Calculated properties

[r2SCAN+rVV10 with HSE06 band edges] CdGa4Sb4Se (space group R3m), Si on Ga's site, site 3a at 0 0 0.6, in the growth that favours it most: formation energy with Fermi level in mid gap = 0.57 eV
[r2SCAN meta-GGA] AmZr2F12 (space group C2/m): calculated band gap = 0.68 eV
[r2SCAN+U] K5PuF9 (space group Cmc21): calculated band gap = 2.67 eV
[r2SCAN meta-GGA] TaIr5 (space group Cmmm), (001)-plane biaxial strain: +0.75%: lowest optical phonon at the zone centre (negative if imaginary) = 111.6 cm⁻¹
[r2SCAN+rVV10] Fr2PuI6 (space group Fm-3m): net moment = 0.00 μB/atom
[RPA@r2SCAN] LaPd (space group P63/mmc): energy of formation = -0.69 eV/atom; vs observed: LaPd (Cmcm): formation enthalpy -150 kJ/mol (298 K, high temperature calorimetry)
[r2SCAN meta-GGA] Mg4CuIn (space group C2/c): quadrupole coupling size (In) = 72.1 MHz, highest NQR line (In) = 11.9 MHz
[r2SCAN meta-GGA] Cs2RbLaF6 (space group P21/c): field gradient Vzz (Cs) = -4.52 ×10²¹ V/m², field gradient's asymmetry (Cs) = 0.41, quadrupole coupling size (Cs) = 0.375 MHz, highest NQR line (Cs) = 0.079 MHz, field gradient Vzz (Rb) = -1.35 ×10²¹ V/m², field gradient's asymmetry (Rb) = 0.56
[r2SCAN meta-GGA] Ni5GaAl2 (space group I4/mmm): electrons per atom (filled shells, Al 3p) = 2.4, band centre from the Fermi level (filled shells, Al 3p) = -4.58 eV
[r2SCAN meta-GGA] TiIrZnAl (space group F-43m), evaluated at temperature T = 600 K: lattice thermal conductivity = 3.6 W/(m K), isotopically pure lattice thermal conductivity = 3.6 W/(m K), lattice thermal conductivity in 100 nm grains = 3.1 W/(m K), lattice thermal diffusivity = 1.3 mm²/s, isochoric heat capacity = 2.83 MJ/(m³ K), heat capacity weighted anharmonic linewidth percent of frequency = 3.5
[r2SCAN+U] BaYNiO4 (space group P4/nmm): density = 6.08 g/cm³, energy above competing phases = 88 meV/atom, states at Fermi level = 0.40 per eV per atom
[r2SCAN+rVV10] Ba4As2S (space group I-42d): mean phonon frequency (Ba) = 81 cm-1, mean phonon frequency (As) = 119 cm-1, mean phonon frequency (S) = 151 cm-1
[r2SCAN meta-GGA] BaSrSi (space group Pnma) (remark: without LO-TO splitting): top optical phonon = 222 cm-1
[PET-OMat-S (machine-learned potential)] Al4GaNP4 (space group Imm2), +1% uniaxial strain along [001]: energy relative to the unstrained cell = 0.521 meV/atom, uniaxial stress, positive in tension = 0.895 GPa
[r2SCAN meta-GGA] ZnSc2F8 (space group C2/m): nearest neighbours (Zn–F) = 1.91 Å, nearest neighbours (Sc–F) = 1.97 Å
[r2SCAN meta-GGA] Sr3ScRhO6 (space group R-3c), evaluated at temperature T = 600 K: lattice thermal conductivity within one 100 nm grain (a) = 2.3 W/(m K), lattice thermal conductivity within one 100 nm grain (b) = 2.3 W/(m K), lattice thermal conductivity within one 100 nm grain (c) = 4.5 W/(m K)
[DFT (PBEsol)] Cu2SiGeAs2Te2 (space group R3m), superlattice period 2 + 2: volume = 23.7 Å³/atom
[r2SCAN, against HSE06's band edges] Ba3Te2O9 (space group P63/mmc), Na substitutional on Ba: defect's donor level, below the conduction-band bottom = 3.67 eV, defect's acceptor level, above the valence-band top = 0.86 eV, defect's deepest level, from the nearer band edge = 0.86 eV, peak of the defect's emission = 2.22 eV, defect's classical barrier to capture = 0.87 eV
[HSE06 + SOC] anti-Ruddlesden–Popper Ba4As2O (space group I4/mmm), electrons: Seebeck coefficient at 600 K (doping 1e+18 per cm³) = -439 μV/K, Seebeck coefficient at 600 K (doping 1e+19 per cm³) = -246 μV/K, Seebeck coefficient at 600 K (doping 1e+20 per cm³) = -90 μV/K
[r2SCAN+rVV10] TlTaOI4 (space group C2): electron mass (along c) = 0.27 m_e, electron mass (along b) = 1.2 m_e
[r2SCAN meta-GGA] Pt12Si5 (space group P4/n): elastic constant (C11) = 313 GPa, elastic constant (C12) = 194 GPa, elastic constant (C13) = 158 GPa, elastic constant (C33) = 329 GPa, elastic constant (C44) = 27.7 GPa, elastic constant (C66) = 49.4 GPa
[r2SCAN meta-GGA] ZnBeS2(114) surface (space group P-4m2): surface energy = 0.55 J/m2
[r2SCAN meta-GGA] Ti6Sn2O (space group I4/mmm), (101) surface: surface energy = 1.38 J/m2
[r2SCAN meta-GGA] UFeAl2 (space group Cmcm): bulk modulus = 102 GPa